Simulation summary

[PBEsol] Cd1 Zn1 (space group No. 227): unit cell volume = 288.8 Å³, number of formula units Z = 8
[r2SCAN] Al1 Ca1 Ga2 N3 O1 (space group No. 156): unit cell volume = 94.40 Å³, number of atoms in the cell = 8, volume per atom = 11.80 Å³
[r2SCAN] Fe1 Mn1 Nb1 (space group No. 74): unit cell volume (Z = 4) = 165.6 Å³
[r2SCAN] Au3 Ba8 (space group No. 148): unit cell volume (hexagonal axes) = 1619 Å³, number of formula units Z = 3
[EAM (force field)] Cu3 Ni1 Pt4 (space group No. 123): unit cell volume = 101.9 Å³, number of formula units Z = 1
[MACE-MPA-0+D3(BJ) (machine-learned potential)] Y4S5O (space group Cm): unit cell volume (Z = 2) = 430.6 Å³, volume per atom = 21.53 Å³
[HSE06] B1 Pt2 (space group No. 123): unit cell volume (3 atoms) = 38.45 Å³, volume per atom = 12.82 Å³
[r2SCAN] K3NaPt2C4 (space group P63mc): unit cell volume = 448.6 Å³, number of atoms in the cell = 20
[PBEsol] Bi1 Ca1 Li1 (space group No. 139): unit cell volume = 322.8 Å³, number of formula units Z = 4, volume per atom = 26.90 Å³
[LDA] W2PtS6 (space group P3m1): unit cell volume = 154.3 Å³, number of formula units Z = 1, volume per atom = 17.14 Å³
[PBEsol] Li2 Na2 Se1 Te1 (space group No. 99): unit cell volume = 132.6 Å³, number of formula units Z = 1
[r2SCAN] Au1 Co8 (space group No. 139): unit cell volume (Z = 2) = 208.4 Å³, volume per atom = 11.58 Å³